Calculations on an isolated P solute atom in Mo5Ge3 [No. 140] with r2SCAN meta-GGA (remark: it replaces Ge; with a chemical potential of -0.14 eV for the replaced atom) yield a dissolution energy from the elemental solute of -0.67 eV. Calculations on an isolated Hf solute atom in Y8CoIn3 [No. 186] with r2SCAN meta-GGA (remark: it replaces Y; with a chemical potential of -0.16 eV for the replaced atom) yield a dissolution energy from the elemental solute of 0.65 eV. Calculations on an isolated Mo solute atom in L12 ScAl3 with r2SCAN meta-GGA (remark: it replaces Sc; with a chemical potential of -1.92 eV for the replaced atom) yield a dissolution energy from the elemental solute of -0.34 eV. With r2SCAN meta-GGA, we obtain for an isolated P solute atom in Ni3PtSi4 [No. 11] (remark: it replaces Si; with a chemical potential of -0.31 eV for the replaced atom) a dissolution energy from the elemental solute of -0.11 eV.